## BaMg6Au4 in P-6m2
r²SCAN results
remark: metallic, and in good metals electrons carry most of the heat
bulk over shear modulus: 2.77
longitudinal sound speed: 3.51 km/s
transverse sound speed: 1.73 km/s
mean sound speed: 1.94 km/s
Debye temperature: 208 K
minimum lattice thermal conductivity: 0.50 W/(m K)

## Tutton salt Tl2Zn(SO4)2·6H2O
r²SCAN results
bulk over shear modulus: 3.01
longitudinal sound speed: 3.29 km/s
transverse sound speed: 1.58 km/s
mean sound speed: 1.78 km/s
Debye temperature: 239 K
minimum lattice thermal conductivity: 0.73 W/(m K)

## Ca2PdAlO6 in P21/c
r²SCAN results
remark: metallic, and in good metals electrons carry most of the heat
bulk over shear modulus: 2.13
longitudinal sound speed: 7.80 km/s
transverse sound speed: 4.19 km/s
mean sound speed: 4.68 km/s
Debye temperature: 631 K
minimum lattice thermal conductivity: 1.8 W/(m K)

## SrCuMg(PO4)2 in P-1
r²SCAN results
bulk over shear modulus: 1.83
longitudinal sound speed: 6.41 km/s
transverse sound speed: 3.60 km/s
mean sound speed: 4.01 km/s
Debye temperature: 528 K
minimum lattice thermal conductivity: 1.5 W/(m K)

## SrAlSi5O2N7 in P1
r²SCAN results
bulk over shear modulus: 2.03
longitudinal sound speed: 8.77 km/s
transverse sound speed: 4.78 km/s
mean sound speed: 5.33 km/s
Debye temperature: 690 K
minimum lattice thermal conductivity: 1.9 W/(m K)

## Y4AgZnAl2 in R-3m
r²SCAN results
remark: metallic, and in good metals electrons carry most of the heat
bulk over shear modulus: 1.69
longitudinal sound speed: 4.86 km/s
transverse sound speed: 2.80 km/s
mean sound speed: 3.11 km/s
Debye temperature: 322 K
minimum lattice thermal conductivity: 0.71 W/(m K)

## LaIr2Sn2 in P21/m
r²SCAN results
remark: metallic, and in good metals electrons carry most of the heat
bulk over shear modulus: 5.01
longitudinal sound speed: 3.75 km/s
transverse sound speed: 1.49 km/s
mean sound speed: 1.69 km/s
Debye temperature: 178 K
minimum lattice thermal conductivity: 0.47 W/(m K)

## La4Bi2SbAs in P2/m
r2SCAN+rVV10 results
remark: metallic, and in good metals electrons carry most of the heat
bulk over shear modulus: 1.71
longitudinal sound speed: 3.81 km/s
transverse sound speed: 2.18 km/s
mean sound speed: 2.43 km/s
Debye temperature: 223 K
minimum lattice thermal conductivity: 0.43 W/(m K)

## LaIn3S6 in P21/m
r²SCAN results
bulk over shear modulus: 2.43
longitudinal sound speed: 4.60 km/s
transverse sound speed: 2.37 km/s
mean sound speed: 2.66 km/s
Debye temperature: 280 K
minimum lattice thermal conductivity: 0.65 W/(m K)

## Ca2InSi2 in Cmmm
r²SCAN results
remark: metallic, and in good metals electrons carry most of the heat
bulk over shear modulus: 1.44
longitudinal sound speed: 5.19 km/s
transverse sound speed: 3.11 km/s
mean sound speed: 3.44 km/s
Debye temperature: 355 K
minimum lattice thermal conductivity: 0.76 W/(m K)

## ZrFeAs2 in P4/nmm
r²SCAN results
remark: metallic, and in good metals electrons carry most of the heat
bulk over shear modulus: 2.23
longitudinal sound speed: 5.22 km/s
transverse sound speed: 2.77 km/s
mean sound speed: 3.09 km/s
Debye temperature: 359 K
minimum lattice thermal conductivity: 0.91 W/(m K)

## BaCoIrP2 in I-4m2
r²SCAN results
remark: metallic, and in good metals electrons carry most of the heat
bulk over shear modulus: 1.71
longitudinal sound speed: 4.80 km/s
transverse sound speed: 2.75 km/s
mean sound speed: 3.05 km/s
Debye temperature: 342 K
minimum lattice thermal conductivity: 0.81 W/(m K)

## BaSr3Zn8 in P3m1
r²SCAN results
remark: metallic, and in good metals electrons carry most of the heat
bulk over shear modulus: 1.87
longitudinal sound speed: 3.42 km/s
transverse sound speed: 1.91 km/s
mean sound speed: 2.12 km/s
Debye temperature: 223 K
minimum lattice thermal conductivity: 0.50 W/(m K)

## YMg5 in P4/mmm
r²SCAN results
remark: metallic, and in good metals electrons carry most of the heat
bulk over shear modulus: 1.55
longitudinal sound speed: 5.60 km/s
transverse sound speed: 3.30 km/s
mean sound speed: 3.66 km/s
Debye temperature: 377 K
minimum lattice thermal conductivity: 0.81 W/(m K)

## MgHf6In in P4/mmm
r²SCAN results
remark: metallic, and in good metals electrons carry most of the heat
bulk over shear modulus: 1.68
longitudinal sound speed: 3.93 km/s
transverse sound speed: 2.27 km/s
mean sound speed: 2.52 km/s
Debye temperature: 269 K
minimum lattice thermal conductivity: 0.61 W/(m K)

## YbCuSb2 in P4/nmm
r²SCAN results
remark: metallic, and in good metals electrons carry most of the heat
bulk over shear modulus: 2.23
longitudinal sound speed: 3.32 km/s
transverse sound speed: 1.76 km/s
mean sound speed: 1.97 km/s
Debye temperature: 207 K
minimum lattice thermal conductivity: 0.47 W/(m K)